crystal; symmetry; theory; reflectance (450 nm) [%]; reflectance (550 nm) [%]; reflectance (633 nm) [%]; reflectance (650 nm) [%]
tetragonal La2Au2Bi intermetallic; P4/mbm, tetragonal; r2SCAN+rVV10; 52; 51; 55; 56
hexagonal ordered ScTe0.5Se0.5; P-6m2, hexagonal; r2SCAN; 21; 21; 34; 37